Task: estimate the r²SCAN result for α-MgPd3 [I4/mmm].
Answer: average partial charge on magnesium by Bader partitioning 1.62 e and average partial charge on palladium by Bader partitioning -0.54 e

Task: estimate the r²SCAN result for Sr3Ag7In2 [R-3m].
Answer: average partial charge on strontium by Bader partitioning 1.33 e, average partial charge on silver by Bader partitioning -0.56 e and average partial charge on indium by Bader partitioning -0.05 e

Q: What does r2SCAN+rVV10 give for C14H12Cl2OS [P1]?
A: The average partial charge on carbon by Bader partitioning is -0.03 e, the average partial charge on hydrogen by Bader partitioning is 0.08 e, the average partial charge on oxygen by Bader partitioning is -1.33 e, the average partial charge on sulfur by Bader partitioning is 1.35 e and the average partial charge on chlorine by Bader partitioning is -0.25 e.

Q: What does r²SCAN give for BaPb2Ti2O7 [R32]?
A: The average partial charge on barium by Bader partitioning is 1.69 e, the average partial charge on lead by Bader partitioning is 1.27 e, the average partial charge on titanium by Bader partitioning is 2.21 e and the average partial charge on oxygen by Bader partitioning is -1.24 e.

Q: What does r2SCAN+U give for Ca2Cu3O4Br2 [I4/mmm]?
A: The average partial charge on calcium by Bader partitioning is 1.60 e, the average partial charge on copper by Bader partitioning is 1.13 e, the average partial charge on oxygen by Bader partitioning is -1.25 e and the average partial charge on bromine by Bader partitioning is -0.80 e.

Task: estimate the r²SCAN result for Ba2Ir3Al9 [C2/c].
Answer: average partial charge on barium by Bader partitioning 1.02 e, average partial charge on iridium by Bader partitioning -4.30 e and average partial charge on aluminum by Bader partitioning 1.21 e

Task: estimate the r²SCAN result for RbCuPu2S4 [Cmcm].
Answer: average partial charge on rubidium by Bader partitioning 0.82 e, average partial charge on copper by Bader partitioning 0.47 e, average partial charge on plutonium by Bader partitioning 1.80 e and average partial charge on sulfur by Bader partitioning -1.22 e

Q: What does r2SCAN+rVV10 give for C3H9Cl2PPt [P21/c]?
A: The average partial charge on platinum by Bader partitioning is 0.29 e, the average partial charge on carbon by Bader partitioning is -0.73 e, the average partial charge on phosphorus by Bader partitioning is 2.20 e, the average partial charge on hydrogen by Bader partitioning is 0.07 e and the average partial charge on chlorine by Bader partitioning is -0.48 e.

Q: What does r2SCAN+rVV10 give for AgUBr5 [C2/c]?
A: The average partial charge on silver by Bader partitioning is 0.49 e, the average partial charge on uranium by Bader partitioning is 2.19 e and the average partial charge on bromine by Bader partitioning is -0.54 e.

Q: What does r²SCAN give for Rb3Cd2F7 [I4/mmm]?
A: The average partial charge on rubidium by Bader partitioning is 0.91 e, the average partial charge on cadmium by Bader partitioning is 1.48 e and the average partial charge on fluorine by Bader partitioning is -0.81 e.

Q: What does r²SCAN give for Nb2Mn3Ru [P6_3/mmc]?
A: The average partial charge on niobium by Bader partitioning is 0.81 e, the average partial charge on manganese by Bader partitioning is -0.08 e and the average partial charge on ruthenium by Bader partitioning is -1.38 e.

Task: estimate the r2SCAN+rVV10 result for C26H32N2 [P-1].
Answer: average partial charge on carbon by Bader partitioning 0.08 e, average partial charge on hydrogen by Bader partitioning 0.01 e and average partial charge on nitrogen by Bader partitioning -1.18 e

Task: estimate the r²SCAN result for Sr2Zn5Si [Cmcm].
Answer: average partial charge on strontium by Bader partitioning 1.34 e, average partial charge on zinc by Bader partitioning -0.32 e and average partial charge on silicon by Bader partitioning -1.09 e

Q: What does r²SCAN give for CaRh2GaP [I4mm]?
A: The average partial charge on calcium by Bader partitioning is 1.42 e, the average partial charge on rhodium by Bader partitioning is -0.54 e, the average partial charge on gallium by Bader partitioning is 0.17 e and the average partial charge on phosphorus by Bader partitioning is -0.51 e.

Task: estimate the r²SCAN result for MgZnF4 [Pnc2].
Answer: average partial charge on magnesium by Bader partitioning 1.80 e, average partial charge on zinc by Bader partitioning 1.53 e and average partial charge on fluorine by Bader partitioning -0.83 e

Q: What does r²SCAN give for Ni12Al3Sn [P4/mmm]?
A: The average partial charge on nickel by Bader partitioning is -0.56 e, the average partial charge on aluminum by Bader partitioning is 2.03 e and the average partial charge on tin by Bader partitioning is 0.60 e.

Q: What does r²SCAN give for CsHSO4 [P2_1/c]?
A: The average partial charge on cesium by Bader partitioning is 0.93 e, the average partial charge on hydrogen by Bader partitioning is 0.66 e, the average partial charge on sulfur by Bader partitioning is 4.03 e and the average partial charge on oxygen by Bader partitioning is -1.40 e.

Q: What does r²SCAN give for SmBO3 [P-1]?
A: The average partial charge on samarium by Bader partitioning is 2.28 e, the average partial charge on boron by Bader partitioning is 2.41 e and the average partial charge on oxygen by Bader partitioning is -1.56 e.

Q: What does r²SCAN give for Sc2PdAu [Fm-3m]?
A: The average partial charge on scandium by Bader partitioning is 1.63 e, the average partial charge on palladium by Bader partitioning is -1.48 e and the average partial charge on gold by Bader partitioning is -1.79 e.

Q: What does r²SCAN give for Ba3CaPa2N6 [C2/m]?
A: The average partial charge on barium by Bader partitioning is 1.33 e, the average partial charge on calcium by Bader partitioning is 1.48 e, the average partial charge on protactinium by Bader partitioning is 2.49 e and the average partial charge on nitrogen by Bader partitioning is -1.74 e.

Task: estimate the r²SCAN result for Y2ZrIn [P4/mmm].
Answer: average partial charge on yttrium by Bader partitioning 1.11 e, average partial charge on zirconium by Bader partitioning -0.26 e and average partial charge on indium by Bader partitioning -1.96 e

Task: estimate the r²SCAN result for TiWNi14 [P4/mmm].
Answer: average partial charge on titanium by Bader partitioning 1.47 e, average partial charge on tungsten by Bader partitioning 0.82 e and average partial charge on nickel by Bader partitioning -0.16 e

Q: What does r²SCAN give for MgFeGe2 [Cmcm]?
A: The average partial charge on magnesium by Bader partitioning is 1.59 e, the average partial charge on iron by Bader partitioning is -0.49 e and the average partial charge on germanium by Bader partitioning is -0.55 e.

Task: estimate the r2SCAN+rVV10 result for Y5Bi4As [I4/mmm].
Answer: average partial charge on yttrium by Bader partitioning 1.73 e, average partial charge on bismuth by Bader partitioning -1.69 e and average partial charge on arsenic by Bader partitioning -1.89 e